First-principles data

compound & space group & theory & remark & result \\
\hline
Y2BiO2 & I4/mmm & r2SCAN+SOC & - & unit cell volume 201.3 Å³; number of atoms in the cell 10; volume per atom 20.13 Å³ \\
In3GaP2Sb2 & Cm & r2SCAN+SOC & - & unit cell volume 459.3 Å³; number of atoms in the cell 16 \\
Ca₃N & P6₃/mcm & r2SCAN+rVV10 & - & unit-cell volume 233.0 Å³; number of formula units Z 2 \\
La₆CoNi₃ & P2₁/c & DFT (r2SCAN) & - & unit cell volume 539.8 Å³; number of atoms in the cell 20; volume per atom 26.99 Å³ \\
V5Cu & P2/m & DFT-PBEsol & doubtful: it relaxed to a cell whose proportions differ from the given one's by over 8% & volume of the conventional unit cell 76.03 Å³; number of formula units Z 1 \\
NbZn & P4/mmm & WC & - & cell volume 30.75 Å³; number of formula units Z 1; volume per atom 15.37 Å³ \\
HfZr3Hg2 & P4mm & hybrid DFT (HSE06) & - & unit cell volume 133.5 Å³; number of formula units Z 1 \\
PaSn₄ & I4/m & DFT-PBEsol & - & volume of the conventional unit cell (10 atoms) 247.6 Å³ \\
SnHgS₂ & R3̄m & hybrid DFT (HSE06) & doubtful: it relaxed to a cell whose proportions differ from the given one's by over 8% & unit cell volume (hexagonal axes) 343.0 Å³; number of atoms in the cell 12 \\
YMnO3 & P63cm & PBE+U & - & unit cell volume 386.1 Å³; number of atoms in the cell 30 \\
Y₂GaP₃ & P6̄m2 & DFT-PBEsol & - & cell volume 123.8 Å³; number of atoms in the cell 6; volume per atom 20.64 Å³ \\
BaMnSe₂O₇ & Ama2 & PBE+U & - & unit cell volume 635.4 Å³; number of atoms in the cell 44 \\
CdZnS₂ & P3m1 & MACE-MPA-0 (machine-learned potential) & - & conventional cell volume 92.53 Å³; number of formula units Z 1; volume per atom 23.13 Å³ \\
Zr3TiO8 & I-42m & DFT-PBEsol & - & unit cell volume 261.8 Å³; number of formula units Z 2 \\
Ti₂N₂O & Cmc2₁ & MACE-MPA-0+D3(BJ) (machine-learned potential) & - & unit cell volume (Z = 4) 319.8 Å³ \\
WMoS2Te2 & Pm & PBE+D3(BJ) & - & cell volume 254.3 Å³; number of formula units Z 2 \\
MgPdAgIn & F4̄3m & AM05 & - & cell volume 275.8 Å³; number of atoms in the cell 16; volume per atom 17.24 Å³ \\
NiSe2 & I41/amd & DFT (r2SCAN) & - & conventional cell volume 481.5 Å³; number of formula units Z 8 \\
BaMo₂As₂ & P6̄m2 & r2SCAN+rVV10 & - & unit cell volume (Z = 3) 391.8 Å³ \\
Ba4SeS2Te & Pmmm & DFT (r2SCAN) & - & unit cell volume 295.3 Å³; number of formula units Z 1; volume per atom 36.91 Å³ \\
2H-cadmium iodide & P3̄m1 & PBE+D3(BJ) & - & cell volume (Z = 1) 106.2 Å³; volume per atom 35.39 Å³ \\
L10 platinum manganese & - & DFT (r2SCAN) & - & volume of the unit cell (2 atoms) 29.38 Å³; volume per atom 14.69 Å³ \\
La₂YB₆ & R3̄m & DFT-PBEsol & - & volume of the conventional unit cell (hexagonal axes) 349.1 Å³; number of atoms in the cell 27; volume per atom 12.93 Å³ \\
ZrSiO4 & Cmmm & DFT-PBEsol & - & unit cell volume 123.5 Å³; number of atoms in the cell 12 \\
In₄Ga₂Te₃Se₃ & Cm & HSE06+D3 & - & volume of the unit cell (24 atoms) 748.9 Å³; volume per atom 31.21 Å³ \\
tantalum disulfide & R3̄m & r2SCAN+D3(BJ) & - & cell volume (hexagonal axes) 351.9 Å³; number of formula units Z 6 \\
AuIO₄ & C2/c & DFT-PBE & - & unit cell volume 365.3 Å³; number of atoms in the cell 24; volume per atom 15.22 Å³ \\
osmium tetraphosphide & C222₁ & DFT-PBEsol & - & unit-cell volume 308.2 Å³; number of formula units Z 4 \\
Pt₂B & Pnnm & DFT (r2SCAN) & - & unit cell volume (6 atoms) 78.54 Å³ \\
CeNiC2 & Amm2 & vdW-DF-cx & - & conventional cell volume (8 atoms) 101.4 Å³; volume per atom 12.67 Å³ \\
Mo₃S₂Se₃Te & Cm & PET-OMAD-S+D3(BJ) (machine-learned potential) & - & unit cell volume 333.0 Å³; number of formula units Z 2; volume per atom 18.50 Å³ \\
MnRuNiGa & F4̄3m & SevenNet-0 (machine-learned potential) & - & conventional cell volume (Z = 4) 205.7 Å³ \\